First-principles data

Zn3STe2 (No. 36) by GGA-PBEsol → cell volume (Z = 4) 591.9 Å³
Hf2LaNaO6 (No. 146) by SevenNet-l3i5 (machine-learned potential) → cell volume (hexagonal axes, 30 atoms) 405.7 Å³
InB4P3N2 (No. 160) by rev-vdW-DF2 → cell volume (hexagonal axes) 338.2 Å³, number of formula units Z 3, volume per atom 11.27 Å³
TaYBa2O6 (No. 123) by CHGNet 0.3.0 (machine-learned potential) → cell volume (Z = 1) 156.9 Å³
CaIn2C2 (P2/m) by GGA-PBEsol → cell volume (Z = 1) 88.14 Å³
ulexite (NaCaB5O6(OH)6·5H2O) by optB86b-vdW → cell volume 668.0 Å³, number of formula units Z 2, volume per atom 8.350 Å³
Al2Fe2La2C (No. 12) by GGA-PBEsol → cell volume 253.7 Å³, number of atoms in the cell 14, volume per atom 18.12 Å³
normal spinel SnMg2O4 by HSE → cell volume (Z = 8) 628.3 Å³